Computed values

- Al₂ZrHf₂ (No. 127): r2SCAN meta-GGA (remark: metallic, and in good metals electrons carry most of the heat) Pugh's ductility index (B/G) 1.50, longitudinal acoustic velocity 5.17 km s⁻¹, transverse acoustic velocity 3.07 km s⁻¹, Debye sound velocity v_D 3.40 km s⁻¹, Debye temp. 373 K, glass limit of κ_lat 0.86 W/mK
- barium magnesium pyrophosphate (BaMgP₂O₇) (No. 14): r2SCAN meta-GGA elastic constant C11 114 GPa, elastic constant C12 50.0 GPa, elastic constant C13 49.4 GPa, elastic constant C22 154 GPa, elastic constant C23 45.7 GPa, elastic constant C33 62.8 GPa
- MoTeS/SbI₃ van der Waals heterostructure: r2SCAN+rVV10 with HSE06 band edges (remark: this method failed a lab check: barrier for holes) valence band offset E_v(SbI₃) − E_v(MoTeS) -0.237 eV
- RuIrO₄ (No. 113), 2/2 SL: r2SCAN meta-GGA crystal density 9.419 g/cm^3, mean nearest-neighbour (NN) spacing 1.947 Å, unit cell dimension a 4.481 Å, c-axis lattice parameter 6.273 Å, average distance from Ru to its 6 nearest neighbors 1.970 Å, average distance from Ir to its 6 nearest neighbors 1.979 Å
- ZnBeGe₂As₄ (No. 82), 2p3/2 core orbital of zinc: HSE06 hybrid DFT binding energy E_B (E_VBM = 0) 1018.55 eV
- Ta3Cr (Immm): r2SCAN meta-GGA mean atomic volume 16.4 Å3/atom
- Hf4Si3AsTe4 (P-42m): r2SCAN meta-GGA r2SCAN electron-phonon resistivity at room temperature in the lowest-resistivity direction 12.12 μΩ-cm, maximum-to-minimum directional resistivity ratio from the r²SCAN functional 22.67, r2SCAN electron-phonon resistivity at 77 K in the Ziman approximation 2.24 μΩ-cm, temperature coefficient of resistivity (TCR) due to electron-phonon scattering at room temperature, calculated with r2SCAN 0.387 % per K, Drude relaxation time at room temperature (r2SCAN) 24.5 fs, ħω_p (r²SCAN) 3.35 eV
- trirutile Fe₂LiF₆ (No. 102): r2SCAN+U elastic constant C11 111 GPa, elastic constant C12 74.9 GPa, elastic constant C13 53.6 GPa, elastic constant C33 130 GPa, elastic constant C44 32.0 GPa, elastic constant C66 70.7 GPa
- CeLiKBr₅ (No. 15): HSE06 hybrid DFT theoretical band gap 4.81 eV
- ordered Sn₀.₂Ge₀.₈ (No. 8), neutral Ge vacancy (site 6 of 8), 30-atom host supercell: r2SCAN+rVV10 average DOS within approximately ±0.4 eV of the Fermi level 0.186 states/eV per atom
- Li₂SrGeS₂Se₂ (No. 5): RS-DDH theoretical band gap 3.02 eV
- Pd₃Tl₂Se₄ (No. 69), (110) surface, film 10.8 angstroms in thickness: r2SCAN meta-GGA surface electron affinity χ 4.71 eV
- ordered Hf₀.₅Ti₀.₅O₂ (No. 13), O vacancy, Wyckoff site 4g, x = 0.24, y = 0.08, z = 0.59, growth conditions minimizing the defect's E_form: r2SCAN with HSE06 band edges (remark: further charges may be stable) defect formation energy E^f for a mid-gap Fermi level -0.78 eV
- Zn₄YCa (No. 216): GGA-PBEsol mean atomic volume 18.6 Å3/atom
- Fe3V(PO4)4 (Pm): r2SCAN+U conduction-band density-of-states effective mass 5.4 m_0, conduction-band effective DOS at room temperature 3.2e+20 cm⁻³, ΔE to next CB (same spin) 0.02 eV, effective hole mass 16 m_0, density of states effective mass of holes 7.3 m_0, hole effective density of states (Nv) at room temperature 4.9e+20 cm⁻³
- AuRhBa₂ (No. 38), (001) surface: r2SCAN+rVV10 surface energy per unit area 0.46 J m-2
- ordered AgTe₀.₅S₁.₅ (No. 9), interstitial H: r2SCAN with HSE06 band edges (remark: further charges may be stable) charge-state transition level (+/-) referenced to the VBM 1.36 eV, charge-state transition level (+/-) under the CBM 0.92 eV
- bixbyite dysprosium oxide: G₀W₀@r2SCAN (remark: 4f levels left out) minimum direct G0W0 band gap (r2SCAN starting point) 6.09 eV, minimum direct gap minus fundamental gap from G0W0 on top of r2SCAN 0.03 eV [measured: band gap 4.9 eV]
- NaCl-type ytterbium monoselenide: GGA-PBE E_form -1.92 eV/atom [measured: formation enthalpy -2.3 eV/atom (298 K, mean of second and third law, EuSe thermal functions used, Knudsen weight loss)]
- Pr₃Sr₂As₄Br (No. 194), temperature: 300: Boltzmann equation in r2SCAN+rVV10 mean fractional phonon linewidth ⟨Γ/ω⟩ at room temperature from vdW-corrected r²SCAN 0.9 %, fraction of the phonon thermal conductivity carried by interband tunneling at room temperature (r2SCAN BTE) 4.39 %
- Sr3Ir4Ge4 (I-43m): r2SCAN meta-GGA 5d orbital population per Ir atom (occupied states) 8.2, band center ε_5d − E_F of occupied Ir states -2.87 eV, 4s orbital population per Ge atom (occupied states) 1.5, band center ε_4s − E_F of occupied Ge states -9.10 eV, 4p orbital population per Ge atom (occupied states) 3.1, band center ε_4p − E_F of occupied Ge states -3.33 eV
- Co₂La₅B₆ (No. 166): r2SCAN meta-GGA main component V_zz of the EFG tensor at Co -1.71 ×10²¹ V/m², asymmetry parameter of the electric field gradient at Co 0.00, modulus of the cobalt nuclear quadrupole coupling e²Qq/h 17.3 MHz, highest Co NQR frequency 3.72 MHz, main component V_zz of the EFG tensor at B 0.52 ×10²¹ V/m², asymmetry parameter of the electric field gradient at B 0.04
- AlBaGeH (No. 156): r2SCAN meta-GGA frequency of the highest phonon mode 1390 cm^-1, highest zone-centre LO frequency 1380 cm^-1, average phonon wavenumber 381 cm^-1, Debye characteristic temperature from the first moment of the phonon spectrum 730 K, maximum phonon gap width Δω_max 514 cm^-1, ZPE 70.8 meV atom⁻¹
- Mg₂BO₃F (No. 62), Li substitutional on Mg, 4c site (0.13, 0.25, 0.57): r2SCAN with HSE06 band edges (remark: further charges may be stable) no. of unpaired electrons for defect charge 0 1, no. of unpaired electrons for defect charge -1 0.00
- LiSi2B (P42/nmc), electrons: r2SCAN + spin-orbit coupling thermoelectric power at room temperature and a carrier density of 1e+18 cm⁻³ -615 μV/K, thermoelectric power at room temperature and a carrier density of 1e+19 cm⁻³ -418 μV/K, thermoelectric power at room temperature and a carrier density of 1e+20 cm⁻³ -232 μV/K, thermoelectric power at room temperature and a carrier density of 1e+21 cm⁻³ -98 μV/K
- K4CdAs2 (R-3m): r2SCAN+rVV10 average vibrational frequency of the potassium atoms 99 cm^-1, average vibrational frequency of the cadmium atoms 97 cm^-1, average vibrational frequency of the arsenic atoms 115 cm^-1
- MnCu₂S₃ (No. 36): r2SCAN + spin-orbit coupling μ₀H_a 0.75 T, dimensionless magnetic hardness (κ) 1.08, upper limit of the energy product 21 kJ/m³, magnetic polarization J (spin only) 0.32 T
- zinc metastannate (ZnSnO₃) (No. 167), electrons as charge carriers: r2SCAN + spin-orbit coupling thermoelectric power at room temperature and a carrier density of 1e+18 cm⁻³ -296 μV/K, thermoelectric power at room temperature and a carrier density of 1e+19 cm⁻³ -123 μV/K, thermoelectric power at room temperature and a carrier density of 1e+20 cm⁻³ -32 μV/K
- Zn₁₇MnSc (No. 160): r2SCAN meta-GGA average Bader charge of Sc 1.52 e, average Bader charge of Mn 0.70 e, average Bader charge of Zn -0.13 e
- a-Si₀.₅₅Y₀.₄B₀.₀₅O₁.₇₈: r2SCAN+rVV10 (remark: a learned potential made the glass) 300 K min. thermal conductivity (Cahill-Pohl) 1.0 W/mK, Cahill minimum lattice thermal conductivity κ_min at high temperature 1.1 W/mK, longitudinal speed of sound 5.54 km s⁻¹, transverse sound velocity 3.05 km s⁻¹
- Y₈SiSe₄S₃ (No. 166): HSE06 hybrid DFT theoretical band gap 0.00 eV
- HfZr2N3 (I4/mmm), (112) surface: GGA-PBEsol work function 2.43 eV